Computed values

Formula  Space group  Case  Method  Remark  Result
intermetallic Ag₂Ni₃Zn  No. 123  -  r2SCAN meta-GGA  -  D(E) averaged from about 0.2 eV below to about 0.2 eV above EF 0.828 states/eV per atom
copper zirconium phosphide (Cu₂ZrP₂)  No. 164  +3% uniaxial strain along [0001]  MS-PBEl  -  D(E) averaged from about 0.2 eV below to about 0.2 eV above EF 0.148 states/eV per atom; strain energy per atom 6.368 meV per atom; uniaxial stress (tension positive) 5.445 GPa
Hf2InP  P63/mmc  -  mBEEF  -  D(E) averaged from about 0.2 eV below to about 0.2 eV above EF 0.283 states/eV per atom
intermetallic NbCoMo₄  No. 35  +0.8% biaxial strain in the (001) plane  SCAN  -  D(E) averaged from about 0.2 eV below to about 0.2 eV above EF 0.723 states/eV per atom
(112̄0)-oriented intermetallic V₃Ru₄Zn surface  No. 166  4.2 Å film  WC  -  D(E) averaged from about 0.2 eV below to about 0.2 eV above EF 0.961 states/eV per atom
Ge₃Si₄C₃  No. 8  at 4 GPa  r2SCAN meta-GGA  doubtful: the k-mesh, or the interpolation on it, may be too coarse  D(E) averaged from about 0.2 eV below to about 0.2 eV above EF 0.085 states/eV per atom
Ba3Ga2Ge2  Immm  -  DFT-LDA  -  D(E) averaged from about 0.2 eV below to about 0.2 eV above EF 0.370 states/eV per atom
intermetallic Nb₂Pt  No. 140  at 6 GPa  r2SCAN+SOC  -  D(E) averaged from about 0.2 eV below to about 0.2 eV above EF 0.835 states/eV per atom
ScTiCu₄ZnAl  No. 123  -  rMS-RPBEl  -  D(E) averaged from about 0.2 eV below to about 0.2 eV above EF 0.368 states/eV per atom
intermetallic Ta₅Ru₃  No. 65  -  HSE06 hybrid DFT  -  D(E) averaged from about 0.2 eV below to about 0.2 eV above EF 0.307 states/eV per atom; GH 120.2 GPa; E_Hill 312.9 GPa; ν (Hill average) 0.302; longitudinal sound speed in the polycrystalline material 5.207 km s⁻¹; polycrystalline transverse sound velocity 2.774 km s⁻¹
HfTaTi2N4  Cmmm  -  r2SCAN meta-GGA  -  D(E) averaged from about 0.2 eV below to about 0.2 eV above EF 0.417 states/eV per atom
gold silicide (Au₃Si)  No. 65  -  DFT-LDA  -  D(E) averaged from about 0.2 eV below to about 0.2 eV above EF 0.430 states/eV per atom; mean Fermi speed 7.307 10⁵ m/s
Ge₄C  No. 160  +1% biaxial strain in the (0001) plane  DFT-LDA  -  D(E) averaged from about 0.2 eV below to about 0.2 eV above EF 0.095 states/eV per atom
(001)-oriented intermetallic CaAuAl₂ surface  No. 63  7.0 Å film  r2SCAN meta-GGA  doubtful  D(E) averaged from about 0.2 eV below to about 0.2 eV above EF 0.571 states/eV per atom
intermetallic Y₈Pd  No. 189  -2.4% biaxial strain in the (0001) plane  SCAN  -  D(E) averaged from about 0.2 eV below to about 0.2 eV above EF 1.187 states/eV per atom
TaAu2  P6/mmm  -  sX-LDA  -  D(E) averaged from about 0.2 eV below to about 0.2 eV above EF 0.216 states/eV per atom; mean Fermi speed 8.264 10⁵ m/s